Computed values

When hexagonal Mg2 Pt1 Sn1 in P6₃/mmc is calculated with r2SCAN, the unit-cell volume (8 atoms) is 155.8 Å³. We ran LDA on trigonal Al1 B3 N3 P1 in P3m1 and found that its volume of the conventional unit cell (Z = 1) is 65.60 Å³.